DFT results

compound & space group & theory & remark & result \\
\hline
CaTaNb2O6 & Amm2 & DFT (LDA) & - & cell volume (20 atoms) 241.1 Å³ \\
Y2Sc3Pt4 & P21/c & DFT-r2SCAN & - & cell volume (18 atoms) 371.0 Å³; volume per atom 20.61 Å³ \\
Sn2SeBr2 & P2_1/m & r2SCAN+rVV10 & - & cell volume 309.4 Å³; number of atoms in the cell 10; volume per atom 30.94 Å³ \\
Rb3NaBe2F8 & P-3m1 & DFT-PBE & - & cell volume 226.0 Å³; number of formula units Z 1; volume per atom 16.14 Å³ \\
YNiSi3 & Cmmm & r2SCAN+rVV10 & - & cell volume 322.8 Å³; number of formula units Z 4; volume per atom 16.14 Å³ \\
Nb4Co5Ir3 & P2/m & HSE12s & doubtful & cell volume (Z = 1) 178.7 Å³; volume per atom 14.89 Å³ \\
GeRuSiO6 & P2_1/c & DFT-r2SCAN & - & cell volume 435.2 Å³; number of formula units Z 4 \\
Sc3Ni2CdAl3 & P-6 & DFT-r2SCAN & - & cell volume 152.8 Å³; number of formula units Z 1 \\
Mo3Ga & Cmmm & DFT-r2SCAN & - & cell volume 124.1 Å³; number of atoms in the cell 8 \\
BaPbGe2O6 & P4/mmm & SCAN & - & cell volume 116.7 Å³; number of atoms in the cell 10 \\
HfTiO4 (hafnium titanate) & P-4m2 & DFT-r2SCAN & - & cell volume (6 atoms) 62.82 Å³; volume per atom 10.47 Å³ \\
RbCN & R3m & DFT-HSE06 & - & cell volume (hexagonal axes, 9 atoms) 203.3 Å³; volume per atom 22.59 Å³ \\
CdFeTe2 & P-4m2 & MACE-MPA-0 (machine-learned potential) & - & cell volume (Z = 1) 129.5 Å³; volume per atom 32.37 Å³ \\
ZnCr2Se4 & Fd-3m & vdW-DF-cx & - & cell volume 1147 Å³; number of formula units Z 8 \\
C7Sn & Cm & MACE-MPA-0 (machine-learned potential) & - & cell volume (16 atoms) 171.4 Å³ \\
SrAuSn2Ge & I4mm & DFT-r2SCAN & - & cell volume (Z = 2) 254.7 Å³ \\
AuF & I4/mmm & rev-vdW-DF2 & - & cell volume 127.1 Å³; number of atoms in the cell 8 \\
Hg3SSe2 & P3m1 & DFT-r2SCAN & - & cell volume 340.6 Å³; number of atoms in the cell 12; volume per atom 28.38 Å³ \\
LaNa3Te3 & R-3 & PET-OMAD-S (machine-learned potential) & - & cell volume (hexagonal axes) 1460 Å³; number of atoms in the cell 42 \\
HoCoSn & Pnma & DFT-PBE & - & cell volume (Z = 4) 242.0 Å³ \\
VIr3 & Pm-3m & DFT-PBEsol & - & cell volume 54.62 Å³; number of atoms in the cell 4 \\
Au2AgSb & P4/mmm & DFT-r2SCAN & - & cell volume 78.32 Å³; number of atoms in the cell 4 \\
C7H4Cl2O & P2_1 & rVV10 & - & cell volume (28 atoms) 339.7 Å³ \\
ZrMoSi & P-62m & DFT-r2SCAN & - & cell volume 151.3 Å³; number of formula units Z 3 \\